SevenNet-0 (machine-learned potential) gives Li2ICl [P4/mmm, #123] a volume of the unit cell of 91.04 Å³, a number of formula units Z of 1 and a volume per atom of 22.76 Å³.